Cs2Sn(IO3)6 in R-3 by r2SCAN => electron density-of-states effective mass 1.3 mₑ, effective density of states in the conduction band at room temperature 3.7e+19 per cm³, energy offset of the second conduction band from the first 0.19 eV, hole effective mass 9.3 mₑ, mh* (DOS) 13 mₑ, Nv at room temperature 1.1e+21 per cm³
Nb2Rh2GaBi in I-42d, #122 by r2SCAN => electron density-of-states effective mass 0.50 mₑ, effective density of states in the conduction band at room temperature 8.9e+18 per cm³, energy offset of the second conduction band from the first 0.00 eV, hole effective mass 0.68 mₑ, mh* (DOS) 1.2 mₑ, Nv at room temperature 3.2e+19 per cm³
BaGeSe2 in Pmc21 by r2SCAN+rVV10 => electron density-of-states effective mass 0.49 mₑ, effective density of states in the conduction band at room temperature 8.7e+18 per cm³, energy offset of the second conduction band from the first 0.34 eV, hole effective mass 0.79 mₑ, mh* (DOS) 1.7 mₑ, Nv at room temperature 5.5e+19 per cm³
RbLuMgSe3 in Cmcm by r2SCAN+rVV10 => electron density-of-states effective mass 0.65 mₑ, effective density of states in the conduction band at room temperature 1.3e+19 per cm³, energy offset of the second conduction band from the first 0.32 eV, hole effective mass 1.0 mₑ, mh* (DOS) 1.6 mₑ, Nv at room temperature 5.1e+19 per cm³
C18H16Cl2N2O10 in P-1, #2 by r2SCAN+rVV10 => electron density-of-states effective mass 5.6 mₑ, effective density of states in the conduction band at room temperature 3.4e+20 per cm³, energy offset of the second conduction band from the first 0.22 eV, mh* (DOS) 21 mₑ, Nv at room temperature 2.4e+21 per cm³, energy separation ΔE to the next valence band 0.73 eV
C18H12F2O6 in P21/c, #14 by r2SCAN+rVV10 => electron density-of-states effective mass 4.5 mₑ, effective density of states in the conduction band at room temperature 2.4e+20 per cm³, energy offset of the second conduction band from the first 0.00 eV, hole effective mass 4.4 mₑ, mh* (DOS) 6.7 mₑ, Nv at room temperature 4.4e+20 per cm³
Sr2Mn2O4Te in Pnma by r2SCAN => electron density-of-states effective mass 2.9 mₑ, effective density of states in the conduction band at room temperature 1.2e+20 per cm³, separation between the lowest conduction band and the next one of the same spin 0.16 eV, hole effective mass 0.73 mₑ, mh* (DOS) 2.0 mₑ, Nv at room temperature 7e+19 per cm³
InIrSe3 in C2/m, #12 by r2SCAN+rVV10 => electron density-of-states effective mass 1.4 mₑ, effective density of states in the conduction band at room temperature 4.1e+19 per cm³, energy offset of the second conduction band from the first 0.81 eV, hole effective mass 0.68 mₑ, mh* (DOS) 1.1 mₑ, Nv at room temperature 3.1e+19 per cm³
BaAgMgF7 in P21/c, #14 by r2SCAN => electron density-of-states effective mass 20 mₑ, effective density of states in the conduction band at room temperature 2.2e+21 per cm³, separation between the lowest conduction band and the next one of the same spin 0.00 eV, mh* (DOS) 27 mₑ, Nv at room temperature 3.6e+21 per cm³, separation of the two highest valence bands in the VBM spin channel 0.00 eV
Cs2Hg2MnCl4 in I4/mmm, #139 by r2SCAN+rVV10 => electron density-of-states effective mass 0.73 mₑ, effective density of states in the conduction band at room temperature 1.6e+19 per cm³, separation between the lowest conduction band and the next one of the same spin 1.26 eV, hole effective mass 1.0 mₑ, mh* (DOS) 1.0 mₑ, Nv at room temperature 2.7e+19 per cm³
johannsenite (CaMnSi2O6) by r2SCAN+U => electron density-of-states effective mass 0.44 mₑ, effective density of states in the conduction band at room temperature 7.3e+18 per cm³, separation between the lowest conduction band and the next one of the same spin 1.32 eV, hole effective mass 5.2 mₑ, mh* (DOS) 8.8 mₑ, Nv at room temperature 6.6e+20 per cm³
SrLa2SnN4 in Cmcm, #63 by r2SCAN => electron density-of-states effective mass 0.34 mₑ, effective density of states in the conduction band at room temperature 5.1e+18 per cm³, energy offset of the second conduction band from the first 0.73 eV, hole effective mass 2.4 mₑ, mh* (DOS) 3.7 mₑ, Nv at room temperature 1.8e+20 per cm³